Simulation summary

formula & space group & theory & result \\
\hline
ordered Sr0.5Ca0.5AgBi & No. 156 & r2SCAN+rVV10 & magnitude of C_Q(Ca) 0.473 MHz; frequency of the uppermost Ca NQR line 0.101 MHz \\
CaPd4ZnAl2 & No. 166 & r²SCAN & magnitude of C_Q(Zn) 4.02 MHz; frequency of the uppermost Zn NQR line 1.21 MHz; V_zz at the Al nucleus 2.18 ×10²¹ V/m²; EFG asymmetry parameter η at the Al site 0.00; magnitude of C_Q(Al) 7.74 MHz; frequency of the uppermost Al NQR line 2.32 MHz \\
double perovskite La2CoIrO6 & - & r2SCAN+U & magnitude of C_Q(Co) 100 MHz; frequency of the uppermost Co NQR line 21.4 MHz \\
ScMg2Ag8 & No. 12 & r²SCAN & magnitude of C_Q(Mg) 1.85 MHz; frequency of the uppermost Mg NQR line 0.528 MHz \\